Calculated properties

Q: What does r²SCAN+rVV10 give for C24H24N6O8S2Zn (#2)?
A: The energy above the convex hull is 241 meV/atom, the cohesive energy of the solid is 4.90 eV per atom and the ρ is 1.86 g/cm³.

Q: What does r²SCAN+rVV10 give for Ba3Se4I2 (#15)?
A: The energy above the convex hull is 0.0 meV/atom, the cohesive energy of the solid is 4.07 eV per atom, the ρ is 5.05 g/cm³ and the spin-orbit-corrected formation energy per atom is -1.794 eV per atom.

Task: estimate the r2SCAN meta-GGA result for Rb2CaCd2O4 (#12).
Answer: energy above the convex hull 29 meV/atom, cohesive energy of the solid 3.56 eV per atom and ρ 4.90 g/cm³

Q: What does r²SCAN+rVV10 give for KGeAs (#186)?
A: The energy above the convex hull is 25 meV/atom, the cohesive energy of the solid is 3.09 eV per atom and the ρ is 3.86 g/cm³.

Task: estimate the r²SCAN+U+rVV10 result for NiRe2O8 (#12).
Answer: energy above the convex hull 0.0 meV/atom, ρ 5.94 g/cm³ and spin-orbit-corrected formation energy per atom -1.690 eV per atom

Task: estimate the r²SCAN+U result for InNp2F8 (#12).
Answer: energy above the convex hull 117 meV/atom and ρ 7.03 g/cm³

Task: estimate the r²SCAN+rVV10 result for SrLaAgS3 (#62).
Answer: energy above the convex hull 70 meV/atom, cohesive energy of the solid 4.96 eV per atom and ρ 4.73 g/cm³

Q: What does r²SCAN+rVV10 give for Cs2Rb2ZnP2 (#166)?
A: The energy above the convex hull is 2 meV/atom, the cohesive energy of the solid is 2.22 eV per atom and the ρ is 3.36 g/cm³.

Q: What does r²SCAN+U give for CoReF6 (#148)?
A: The energy above the convex hull is 0.0 meV/atom, the ρ is 5.75 g/cm³ and the spin-orbit-corrected formation energy per atom is -2.345 eV per atom.

Task: estimate the r²SCAN+rVV10 result for BeBrCl (#46).
Answer: energy above the convex hull 12 meV/atom, cohesive energy of the solid 3.64 eV per atom and ρ 2.83 g/cm³

Q: What does r²SCAN+rVV10 give for Sr3BiP (#62)?
A: The energy above the convex hull is 0.0 meV/atom, the cohesive energy of the solid is 3.61 eV per atom, the ρ is 4.53 g/cm³ and the spin-orbit-corrected formation energy per atom is -1.211 eV per atom.

Task: estimate the r²SCAN+U result for NiFeNbO4F2 (#6).
Answer: energy above the convex hull 33 meV/atom and ρ 5.09 g/cm³

Q: What does r²SCAN+rVV10 give for Cs3YSb2Te6 (#12)?
A: The energy above the convex hull is 17 meV/atom, the cohesive energy of the solid is 3.24 eV per atom, the ρ is 5.31 g/cm³ and the spin-orbit-corrected formation energy per atom is -0.961 eV per atom.

Q: What does r2SCAN meta-GGA give for Nd2As4O9 (#2) (remark: 4f levels left out)?
A: The energy above the convex hull is 1 meV/atom and the ρ is 5.10 g/cm³.

Task: estimate the r²SCAN+U result for Na3Sc2MoO6 (#12).
Answer: energy above the convex hull 0.0 meV/atom and ρ 4.16 g/cm³

Task: estimate the r2SCAN meta-GGA result for perovskite CsCaH3.
Answer: energy above the convex hull 6 meV/atom, cohesive energy of the solid 2.46 eV per atom and ρ 3.00 g/cm³